DFT results

crystal	space group	system	functional	remark	result	measured
MnV2O4(1 1 0) surface	I41/a	top layer half a plane of Mn, then 2 O	r2SCAN+U	-	displacement of surface manganese atoms away from the middle of the slab -0.78 angstrom	-
Ti2AlC (0001)/GeS (100) stack	-	-	r2SCAN+rVV10	-	shortest nearest-neighbor distance across the interface 2.34 angstrom; interface dipole Δ 0.98 eV	-
ZrVGe	I4/mmm	Ti substituting for V, 1 in 10	r2SCAN+SOC	doubtful: it includes the strain energy of another functional's geometry	substitution energy -0.25 eV	-
Sr2CuTiSe5	Cmc21	-	DFT-r2SCAN	-	Cu–Se nearest-neighbor distance 2.36 angstrom; Ti–Se nearest-neighbor distance 2.57 angstrom; Sr–Se nearest-neighbor distance 3.04 angstrom	-
interface of AlP0.3125Sb0.6875 with In0.625Al0.375As, (001) orientation, at the in-plane lattice constant of In0.625Al0.375As	-	-	HSE06 with spin–orbit coupling	-	barrier height for electrons going from AlP0.3125Sb0.6875 to In0.625Al0.375As -0.529 eV; barrier height for holes going from AlP0.3125Sb0.6875 to In0.625Al0.375As 0.301 eV; calculated band gap of AlP0.3125Sb0.6875 1.36 eV; calculated band gap of In0.625Al0.375As 1.13 eV	-
Ba2HgO2Br2	C2/m	bromine-site sulfur, site fraction 1/8	optPBE-vdW	-	total spin magnetic moment of the cell 0.999 μB; largest atomic spin magnetic moment 0.429 μB	-
La2ZrSe5	Pnma	-	r2SCAN+rVV10	-	net magnetization 0.00 Bohr magnetons per atom	-
Hf2Co5AlB2	P4/mbm	-	DFT-r2SCAN	-	Hf 5d PDOS at EF (states/eV/Hf atom) 0.23; Co 3d PDOS at EF (states/eV/Co atom) 0.31; Al 3p PDOS at EF (states/eV/Al atom) 0.11; B 2p PDOS at EF (states/eV/B atom) 0.10	-
BaMn2Sn2	I4/mmm	-	DFT-PBEsol	-	cell parameter a 4.606 angstrom; c-axis length 11.48 angstrom; mass per unit volume 6.606 g/cm3; ⟨dNN⟩ 2.862 angstrom	-
tellurium dioxide (TeO2)	P-1	electron carriers	r2SCAN with spin–orbit coupling	-	peak τ-scaled power factor σS²/τ at 300 K 18 ×10¹⁰ W/(m K² s); peak τ-scaled power factor σS²/τ at 600 K 31 ×10¹⁰ W/(m K² s); peak τ-scaled power factor σS²/τ at 900 K 36 ×10¹⁰ W/(m K² s)	-
Sr2Pt3Zn4	Cmce	-	DFT-r2SCAN	-	spectral width of the hyperbolic regime 0.00 eV; ⟨ε2^inter⟩ (800–2500 nm) 37	-
RaHo2PdO5	P4/mbm	-	a model fitted to full electron-phonon transport (PBEsol, on bands fitted to HSE06's)	-	n-type PF_max (averaged over directions, model fitted to full electron-phonon matrix elements) 2.3 μW/(cm K²)	-
coesite (silica)	-	under biaxial strain of +2.4% in the (100) plane	HSE06+BSE	-	lowest direct exciton binding energy 0.987 eV; BSE refractive index at 589 nm 1.634	unstrained SiO2 (coesite, C2/c): refractive index 1.596 (at 589 nm, mean index); unstrained SiO2 (α-quartz, P3121): exciton binding energy 0.6 eV (single crystal, approximate, absorption edge minus first exciton peak)
Ca3In2As4	Pnnm	self-localized electron	r2SCAN+rVV10	no self-trapped carrier was found	E_trap 0.00 eV	-
Rh2PtCu	R3m	-	DFT-r2SCAN	-	DOS at the Fermi level 1.25 per eV per atom	-
Cs2KIrH6	Fm-3m	-	DFT (LDA)	-	calculated minimum vertical band gap 2.490 eV	-
Sr2Ir12Si7	P-6	-	DFT-r2SCAN	metallic, and in good metals electrons carry most of the heat	Pugh's ratio B/G 2.46; longitudinal sound velocity 5.01 km/s; transverse speed of sound 2.57 km/s; mean sound speed 2.88 km/s; ΘD 346 K; κL,min 0.92 W/(m·K)	-
Ge2Sn	Imm2	-	DFT-r2SCAN	metallic, and in good metals electrons carry most of the heat; the lattice part leaves out scattering by electrons, so may be too high	lowest ω_opt(Γ) (< 0 if imaginary) 59.82 1/cm; lattice thermal conductivity at 300 K, averaged over x, y and z 25.19 W/(m·K); mean phonon thermal conductivity κph at 300 K, excluding phonon-isotope scattering 27.27 W/(m·K)	-
Co2(AsO4)Cl	P21/m	-	r2SCAN+U	-	Curie-Weiss temperature θCW -55 K	-
Ti2CS	R3m	-	OFR2	-	mean Fermi speed 3.169 10⁵ m/s	-
silver aluminium sulfide (AgAlS2)	R-3m	-3.6% [1-100] uniaxial strain, lateral dimensions fixed	r2SCAN50	-	calculated band gap 4.91 eV	unstrained AgAlS2 (chalcopyrite, I-42d): band gap 3.13 eV
Co2Ni8Zn	C2/m	-	r2SCAN with spin–orbit coupling	-	m_orb(Co) for M ∥ b 0.071 μB	-
NbVIr2	P4/mmm	-	DFT-r2SCAN	-	volume 14.8 Å^3/atom	-
Zn7Al2	P-31m	-	DFT-r2SCAN	metallic, and in good metals electrons carry most of the heat	Pugh's ratio B/G 3.21; longitudinal sound velocity 4.43 km/s; transverse speed of sound 2.08 km/s; mean sound speed 2.34 km/s; ΘD 284 K; κL,min 0.79 W/(m·K)	-